{"compound": "Ca2 P2 Sr1", "space_group": "P3̄m1, trigonal", "system": "Ca vacancy defect, at the defect's most favorable μ limit", "method": "r2SCAN+rVV10 with HSE06 band edges", "formation energy with Fermi level in mid gap [eV]": 1.90}
{"compound": "Ca1 Mg1 O6 Si2", "space_group": "C2/c, monoclinic", "system": "Si-on-Mg antisite defect, at the defect's most favorable μ limit", "method": "r2SCAN with HSE06 band edges", "remark": "further charges may be stable", "formation energy with Fermi level in mid gap [eV]": -0.22}
{"compound": "AgCuCdGeSe4", "space_group": "I-4", "system": "Al on Ge's site, in the growth that favours it most", "method": "r2SCAN+rVV10 with HSE06 band edges", "formation energy with Fermi level in mid gap [eV]": 0.51}
{"compound": "F5 Rh1 Zn1", "space_group": "C2/c, monoclinic", "system": "substitutional Cl impurity at the F site, 4e (0, 0.12, 0.25), under optimal growth conditions for forming this defect", "method": "r2SCAN with HSE06 band edges", "formation energy with Fermi level in mid gap [eV]": 0.58}
{"compound": "Al1 B1 Cu2 S4", "space_group": "I4̄, tetragonal", "system": "Al-on-Cu antisite defect, 2a position (0, 0, 0), optimal growth conditions for forming this defect", "method": "r2SCAN with HSE06 band edges", "remark": "further charges may be stable", "formation energy with Fermi level in mid gap [eV]": 3.25}
{"compound": "Be3 Te4 Zn1", "space_group": "P4̄3m, cubic", "system": "substitutional N impurity at the Te site, at the defect's most favorable μ limit", "method": "r2SCAN with HSE06 band edges", "formation energy with Fermi level in mid gap [eV]": 1.98}
{"compound": "Cd1 Mg2 S3", "space_group": "Fdd2, orthorhombic", "system": "S vacancy defect, 16b position, fractional coordinates 0.01, 0.08, 0.88, optimal growth conditions for forming the defect", "method": "r2SCAN with HSE06 band edges", "remark": "further charges may be stable", "formation energy with Fermi level in mid gap [eV]": 1.86}
{"compound": "As1 In1 S3", "space_group": "Cmc2₁, orthorhombic", "system": "substitutional Ge impurity at the As site, at the defect's most favorable μ limit", "method": "r2SCAN+rVV10 with HSE06 band edges", "formation energy with Fermi level in mid gap [eV]": 0.42}
{"compound": "cuspidine (Ca₄Si₂O₇F₂)", "system": "F vacancy defect, 4e (0.43, 0.51, 0.6), under optimal growth conditions for forming this defect", "method": "r2SCAN with HSE06 band edges", "remark": "further charges may be stable", "formation energy with Fermi level in mid gap [eV]": 0.17}
{"compound": "Ga2GeSe", "space_group": "I-42d", "system": "Se vacancy, in the growth that favours it most", "method": "r2SCAN with HSE06 band edges", "remark": "further charges may be stable", "formation energy with Fermi level in mid gap [eV]": 2.00}
{"compound": "reidite (ZrSiO₄)", "system": "interstitial H atom, at the defect's most favorable μ limit", "method": "r2SCAN with HSE06 band edges", "formation energy with Fermi level in mid gap [eV]": 1.54}
{"compound": "bytízite (Cu₃SbSe₃)", "system": "substitutional F impurity at the Se site, 8d site (0.16, 0.06, 0.84), growth conditions most favorable to the defect", "method": "r2SCAN with HSE06 band edges", "formation energy with Fermi level in mid gap [eV]": 1.43}
{"compound": "O19 Ta6 Te2", "space_group": "P6₃/m, hexagonal", "system": "substitutional F impurity at the O site, Wyckoff 12i, x = 0.0, y = 0.75, z = 0.16, growth conditions giving the defect its lowest formation energy", "method": "r2SCAN+rVV10 with HSE06 band edges", "remark": "further charges may be stable", "formation energy with Fermi level in mid gap [eV]": 0.07}
{"compound": "Al1 O3 Si1", "space_group": "P3̄1m, trigonal", "system": "Al vacancy defect, at the defect's most favorable μ limit", "method": "r2SCAN with HSE06 band edges", "formation energy with Fermi level in mid gap [eV]": 4.75}
{"compound": "Cd2Sn2SbP3", "space_group": "C2", "system": "C on Sb's site, in the growth that favours it most", "method": "r2SCAN+rVV10 with HSE06 band edges", "formation energy with Fermi level in mid gap [eV]": 2.82}
{"compound": "P2 Pd3 S8", "space_group": "P3̄m1, trigonal", "system": "substitutional Se impurity at the S site, Wyckoff 6i, x = 0.18, y = 0.82, z = 0.19, growth conditions giving the defect its lowest formation energy", "method": "r2SCAN+rVV10 with HSE06 band edges", "formation energy with Fermi level in mid gap [eV]": 0.04}